{"compound": "tetragonal BaAgTeF", "space_group": "P4/nmm", "system": "F 1s core level", "method": "HSE", "VBM-referenced binding energy (BE) [eV]": 683.05}
{"compound": "CsFe2S3", "space_group": "Cmcm", "system": "Cs 3d core level, reference: caesium, in space group 229", "method": "r²SCAN", "VBM-referenced binding energy (BE) [eV]": 723.99, "core-electron binding energy shift (ΔCEBE) [eV]": -2.61, "initial-state CLS [eV]": -3.52, "final-state contribution to the core-level shift [eV]": 0.91}
{"compound": "perovskite SrBiO3", "system": "O 1s core level, reference: IrO2, in space group 136", "method": "r²SCAN", "VBM-referenced binding energy (BE) [eV]": 528.38, "core-electron binding energy shift (ΔCEBE) [eV]": -1.62, "initial-state CLS [eV]": -2.37, "final-state contribution to the core-level shift [eV]": 0.75}
{"compound": "Ruddlesden-Popper Ba2SnO4", "space_group": "I4/mmm", "system": "O 1s core level, reference: IrO2, in space group 136", "method": "r²SCAN", "VBM-referenced binding energy (BE) [eV]": 527.64, "core-electron binding energy shift (ΔCEBE) [eV]": -2.36, "initial-state CLS [eV]": -3.80, "final-state contribution to the core-level shift [eV]": 1.44}
{"compound": "zircon-type LuVO4", "space_group": "I41/amd", "system": "V 2p3/2 core level", "method": "HSE", "VBM-referenced binding energy (BE) [eV]": 513.98}
{"compound": "CoFeP4O12", "space_group": "C2/c", "system": "P 2p core level, reference: CoP, in space group 62", "method": "r²SCAN", "VBM-referenced binding energy (BE) [eV]": 134.86, "initial-state CLS [eV]": 2.70}
{"compound": "gamma-GaSe", "space_group": "R3m", "system": "Se 3d5/2 core level", "method": "HSE", "VBM-referenced binding energy (BE) [eV]": 53.48}
{"compound": "hexagonal CaAl12O19", "space_group": "P63/mmc", "system": "O 1s core level, reference: IrO2, in space group 136", "method": "r²SCAN", "VBM-referenced binding energy (BE) [eV]": 529.43, "core-electron binding energy shift (ΔCEBE) [eV]": -0.57, "initial-state CLS [eV]": -3.30, "final-state contribution to the core-level shift [eV]": 2.73}
{"compound": "orthorhombic Al2Mo3O12", "system": "Mo 3d core level, reference: molybdenum, in space group 229", "method": "r²SCAN", "VBM-referenced binding energy (BE) [eV]": 230.01, "core-electron binding energy shift (ΔCEBE) [eV]": 2.11, "initial-state CLS [eV]": -0.15, "final-state contribution to the core-level shift [eV]": 2.26}
{"compound": "tetragonal CaO2", "space_group": "I4/mmm", "system": "Ca 2p3/2 core level", "method": "HSE", "VBM-referenced binding energy (BE) [eV]": 344.06}
{"compound": "kusachiite (Bi2CuO4)", "system": "Cu 2p3/2 core level", "method": "HSE", "VBM-referenced binding energy (BE) [eV]": 929.60}
{"compound": "GaVO4", "space_group": "Cmcm", "system": "O 1s core level, reference: IrO2, in space group 136", "method": "r²SCAN", "VBM-referenced binding energy (BE) [eV]": 528.18, "core-electron binding energy shift (ΔCEBE) [eV]": -1.82, "initial-state CLS [eV]": -3.16, "final-state contribution to the core-level shift [eV]": 1.34}
{"compound": "cubic Sc2O3", "space_group": "Ia-3", "system": "O 1s core level", "method": "HSE", "VBM-referenced binding energy (BE) [eV]": 526.17}
{"compound": "chalcopyrite AgInTe2", "system": "Te 3d5/2 core level", "method": "HSE", "VBM-referenced binding energy (BE) [eV]": 569.29}
{"compound": "Sb8Se9S3", "space_group": "P-1", "system": "S 2p3/2 core level", "method": "HSE", "VBM-referenced binding energy (BE) [eV]": 160.42}
{"compound": "tetragonal WO3", "space_group": "P-421m", "system": "O 1s core level", "method": "HSE", "VBM-referenced binding energy (BE) [eV]": 527.02}